First-principles data

r2SCAN predicts that hafnium carbodiimide (Hf(CN2)2) (#60) (calculated at 300 K) has a frequency below which phonons contribute 50% of κL in 100 nm grains of 52 cm-1 and a frequency below which phonons contribute 90% of κL in 100 nm grains of 201 cm-1.